At the hybrid DFT (HSE06) level, monoclinic BaSnS2 [P2_1/c] shows a computed minimum direct band gap of 2.55 eV, a computed SOC-corrected band gap of 2.36 eV and a computed direct band gap with SOC of 2.53 eV. As measured, it has a band gap of 2.4 eV (monoclinic).
According to hybrid DFT (HSE06), rhombohedral Rb4BeP2 [R-3m] has a computed minimum direct band gap of 1.84 eV.
At the hybrid DFT (HSE06) level, monoclinic Na2ZnSnO4 [P2/m] shows a computed minimum direct band gap of 3.41 eV, a computed SOC-corrected band gap of 3.38 eV and a computed direct band gap with SOC of 3.41 eV.
According to r2SCAN+rVV10, Bi2Ge2Se5 [P-3m1] has a computed minimum direct band gap of 0.31 eV.